First-principles data

VCl [Fm-3m] was studied in AM05 (remark: not the ground state), where its unit cell volume (Z = 4) equals 135.3 Å³. Within SevenNet-l3i5 (machine-learned potential), ordered W$_{0.5}$Mo$_{0.5}$O$_3$ [P4mm] is found to have a unit cell volume of 116.4 Å³ and a number of atoms in the cell of 8. Within revTPSS, BST50 [Fm$\bar{3}$m] is found to have a unit cell volume (40 atoms) of 496.0 Å³. defect chalcopyrite zinc gallium selenide [I$\bar{4}$] was studied in DFT (PBEsol), where its volume of the unit cell (14 atoms) equals 330.7 Å³. Within optB88-vdW, ordered NbSe$_{0.5}$Te$_{1.5}$ [P3m1] is found to have a unit cell volume (6 atoms) of 163.2 Å³. Ca$_2$YO$_2$(PO$_4$) [Cmc2$_1$] was studied in r2SCAN meta-GGA, where its volume of the conventional unit cell (40 atoms) equals 534.8 Å³. PbHg$_2$ZnSe$_4$ [Pm] was studied in DFT (PBEsol), where its conventional cell volume (8 atoms) equals 232.5 Å³. aluminum tetraoxycarbide [Cmc2$_1$] was studied in SevenNet-l3i5 (machine-learned potential), where its cell volume V equals 456.6 Å³ and its number of atoms in the cell equals 36. Within r2SCAN+rVV10, TiPt3Si4 [Pm] is found to have a unit cell volume of 121.7 Å³ and a number of formula units Z of 1. In$_3$GaP$_2$As$_2$ [Cm] was studied in PET-MAD-S 1.6 (machine-learned potential), where its unit cell volume equals 408.9 Å³, its number of formula units Z equals 2 and its volume per atom equals 25.55 Å³. BaGdCuSe$_3$ [Cmcm] was studied in r2SCAN+rVV10, where its unit-cell volume (Z = 4) equals 619.2 Å³. Within DFT (PBE), InHClF [Pmmm] is found to have a volume of the conventional unit cell of 81.61 Å³ and a number of formula units Z of 1. Cd$_3$Zn$_3$Se$_2$Te$_4$ [Cm] was studied in DFT (PBEsol), where its volume of the unit cell equals 694.6 Å³, its number of formula units Z equals 2 and its volume per atom equals 28.94 Å³. Within MACE-MPA-0 (machine-learned potential), Rb$_2$LiInCl$_6$ [Fm$\bar{3}$m] is found to have a unit cell volume of 1107 Å³ and a number of atoms in the cell of 40. rock-salt tin monoselenide was studied in WC, where its unit-cell volume (8 atoms) equals 209.5 Å³. Ir$_3$Rh$_3$Al$_8$ [Pm] was studied in r2SCAN meta-GGA, where its unit cell volume equals 205.9 Å³ and its number of atoms in the cell equals 14.